Computed values

PBEsol+DMFT run on LuZrPd2Sb2 (P-3m1) finished: Sommerfeld coefficient γ = 7.518 mJ/(mol K²)
PBEsol+DMFT run on LaScTiIr2 (I-4m2) finished: Sommerfeld coefficient γ = 9.275 mJ/(mol K²)
PBEsol+DMFT run on Co2FeIr4Mn (Pmmm, no. 47), superlattice with 1/1 periodicity finished: Sommerfeld coefficient γ = 73.704 mJ/(mol K²)
PBEsol+DMFT run on In2Ni2Te (P-6m2, no. 187) finished: Sommerfeld coefficient γ = 11.985 mJ/(mol K²)